DFT results

monoclinic Sn<sub>3</sub>Se<sub>3</sub>S (space group P2<sub>1</sub>/m, #11), nanosheet, N = 2 layers / r2SCAN+rVV10 / cleavage energy: 0.52 J/m²
triclinic Bi<sub>4</sub>Sb<sub>2</sub>S<sub>2</sub>Te<sub>7</sub> (space group P1, #1), nanosheet, 1L / PET-OMat-S+D3(BJ) (machine-learned potential) / cleavage energy: 0.38 J/m²
Li₂ThBr₆ (space group P3̄1m), sheet, thickness 1 layer / r2SCAN+rVV10+SOC / cleavage energy: 0.18 J/m²
monoclinic ScClI<sub>2</sub> (space group C2/m, #12), nanosheet, N = 2 layers / HSE06+D3 / cleavage energy: 0.11 J/m²
Hf5SSe8Te (space group Cm), sheet, 1 layer / HSE06+D3 / cleavage energy: 0.24 J/m²
Pt4S3Se5 (space group Cm), sheet, 2 layers / rVV10 / cleavage energy: 0.56 J/m²
monoclinic Hf<sub>2</sub>ZrTaS<sub>8</sub> (space group C2/m, #12), nanosheet, N = 2 layers / r2SCAN+D3(BJ) / cleavage energy: 0.39 J/m²
Hf2SnS5Se (space group Cm), sheet, 2 layers / rVV10 / cleavage energy: 0.36 J/m²
trigonal Lu<sub>2</sub>CAt<sub>2</sub> (space group P-3m1, #164), nanosheet, 1L / HSE06+D3 / cleavage energy: 0.23 J/m²
monoclinic InGa<sub>3</sub>Se<sub>3</sub>S (space group Pm, #6), nanosheet, 1L / r2SCAN+D3(BJ) / cleavage energy: 0.26 J/m²
monoclinic hafnium triselenide (HfSe<sub>3</sub>) (space group P2<sub>1</sub>/m, #11), nanosheet, N = 2 layers / HSE06+D3 / cleavage energy: 0.27 J/m²
Pd3V2S8 (space group P-3m1), sheet, 1 layer / r2SCAN+D3(BJ)-ATM / cleavage energy: 0.40 J/m²
Ag2TeI6 (space group P-31m), sheet, 4 layers / r2SCAN+D3(BJ) / cleavage energy: 0.22 J/m²
monoclinic As<sub>4</sub>S<sub>3</sub>Te<sub>3</sub> (space group Cm, #8), nanosheet, N = 2 layers / PET-OMAD-S+D3(BJ) (machine-learned potential) / cleavage energy: 0.78 J/m²
triclinic GaS<sub>2</sub> (space group P-1, #2), nanosheet, 1L / rVV10 / cleavage energy: 0.33 J/m²
NbS2F2 (space group P-1), sheet, 1 layer / r2SCAN+D3(BJ)-ATM+SOC / cleavage energy: 0.23 J/m²